DFT results

With DFT-r2SCAN, we obtain for GaAl2B2As5 (R3m, #160) a lowest zone-center optical phonon frequency (negative if imaginary) of 55.32 cm⁻¹.

Calculations on RhIn2 (Cmc21) (+3% uniaxial strain along [001]) with MACE-MPA-0 (machine-learned potential) yield a lowest zone-center optical phonon frequency (negative if imaginary) of 35.16 cm⁻¹.

Calculations on Ta2TiCo9 (P-3m1, #164) (-1.5% biaxial strain in the (0001) plane) with DFT-PBEsol yield a lowest zone-center optical phonon frequency (negative if imaginary) of 108.0 cm⁻¹.

With DFT-PBEsol, we obtain for Ta2Pd (I4/mcm, #140) a lowest zone-center optical phonon frequency (negative if imaginary) of 61.72 cm⁻¹, an ab-plane electron-phonon resistivity at room temperature of 99.80 μΩ-cm, a c-axis ρ_e-ph at room temperature of 52.64 μΩ-cm, an electron-phonon coupling strength λ of 0.838 and an electron mean free path λ (300 K) of 1.785 nm.

Calculations on Cd2Hg3S3Se2 (Imm2, #44) (+2.4% biaxial strain in the (001) plane) with Stillinger-Weber (force field) yield a lowest zone-center optical phonon frequency (negative if imaginary) of 43.80 cm⁻¹.

With DFT-r2SCAN, we obtain for TaMoNiAl (F-43m) a lowest zone-center optical phonon frequency (negative if imaginary) of 170.0 cm⁻¹.

With DFT-r2SCAN, we obtain for SrCuAs (P63/mmc) a lowest zone-center optical phonon frequency (negative if imaginary) of 80.38 cm⁻¹.

With r2SCAN+D3(BJ), we obtain for NaPt2Se3 (R-3m, #166) a lowest zone-center optical phonon frequency (negative if imaginary) of 63.18 cm⁻¹.

Calculations on Sc2CuPdAl2 (C2/m, #12) with DFT-PBEsol yield a lowest zone-center optical phonon frequency (negative if imaginary) of 98.58 cm⁻¹.

With rVV10, we obtain for C28F14O6 (P21/c, #14) a lowest zone-center optical phonon frequency (negative if imaginary) of 14.91 cm⁻¹.

Calculations on Ge7Si (Cm) (+2.25% shear strain between [100] and [010]) with DFT-PBEsol yield a lowest zone-center optical phonon frequency (negative if imaginary) of 58.41 cm⁻¹.

With DFT-r2SCAN, we obtain for HfGa2 (Cmcm, #63) a lowest zone-center optical phonon frequency (negative if imaginary) of 72.39 cm⁻¹.